DFT results

Formula & Symmetry & System & Theory & Remark & Result \\
\hline
alpha-AgAlO$_2$ & - & - & an optimally tuned hybrid (PBE-based, with a spin-orbit correction) & - & computed lowest direct band gap minus fundamental band gap from the optimally tuned hybrid 1.31 eV \\
Al1 Mo1 Pd6 & P4/mmm, no. 123 & neutral V$_\text{Al}$, supercell size: 32 atoms, reference: pure elements & DFT-HSE06 & doubtful: it includes the strain energy of another functional's geometry & E$_{form}$ 3.27 eV \\
chalcopyrite MgSnP$_2$ & - & temperature: 300, mass of: P, mass: 74.9 & Boltzmann equation in r2SCAN+rVV10, with P's mass set to 74.9 & - & orientation-averaged phonon thermal conductivity at room temperature from the Boltzmann transport equation using r²SCAN and a modified mass for one element 17.21 W/mK; r2SCAN Boltzmann-transport lattice thermal conductivity κ$_l$ along the best-conducting direction at room temperature after mass substitution on one element 18.19 W/mK; lowest directional κ$_L$ at room temperature (r2SCAN, phonon BTE, mass of one element altered) 16.72 W/mK; κ$_L$,max/κ$_L$,min at room temperature (r²SCAN, BTE, mass of one element modified) 1.09; isotopically pure average lattice thermal conductivity at room temperature (r2SCAN, BTE, one element's mass changed) 17.60 W/mK; average frequency-normalised phonon broadening at room temperature from Boltzmann transport in r2SCAN with a modified mass for one element 0.59 % \\
Au1 P1 S4 & P$\bar{1}$, no. 2 & (110) facet, top layer S, then S and S, from the bulk band edges & r2SCAN+rVV10 & - & surface ionization potential (IP) 5.95 eV \\
Ca2 Ir1 Mg3 & P6$_3$/mmc, no. 194 & - & DFT-r2SCAN & - & cell volume per atom 23.2 Å3/atom \\
Ga6 Mn1 Sm2 & Fm$\bar{3}$m, no. 225 & - & DFT-r2SCAN & - & bulk modulus B 80 GPa \\
P2 Se5 & P2$_1$/c, no. 14 & - & r2SCAN+rVV10 & - & shear modulus 8 GPa; modulus of elasticity in tension 21 GPa \\
Cs2Rb2CdP2 & R-3m & - & r2SCAN+rVV10 & - & cell volume per atom 42.0 Å3/atom \\
Ca1 Mg3 Pd2 & P6/mmm, no. 191 & - & DFT-r2SCAN & - & stiffness coefficient c$_{11}$ 86.7 GPa; stiffness coefficient c$_{12}$ 34.6 GPa; stiffness coefficient c$_{13}$ 47.4 GPa; stiffness coefficient c$_{33}$ 124 GPa; stiffness coefficient c$_{44}$ 35.9 GPa \\
Ga3 In2 & R$\bar{3}$m, no. 166 & - & DFT-r2SCAN & - & In-5s N(E$_F$) per eV per In atom 0.13; In-5p N(E$_F$) per eV per In atom 0.27; Ga-4s N(E$_F$) per eV per Ga atom 0.11; Ga-4p N(E$_F$) per eV per Ga atom 0.27 \\
BaZnSnS4 & Fdd2 & - & r2SCAN+rVV10 and r2SCAN & signs depend on the cell's orientation & piezoelectric coefficient d$_{15}$ -1.2 pC/N; piezoelectric coefficient d$_{24}$ -0.5 pC/N; piezoelectric coefficient d$_{31}$ 1.2 pC/N; piezoelectric coefficient d$_{32}$ -0.6 pC/N; piezoelectric coefficient d$_{33}$ -0.5 pC/N \\
Pd1 Ta5 & Cmmm, no. 65 & - & DFT-r2SCAN & - & bulk modulus B 208 GPa \\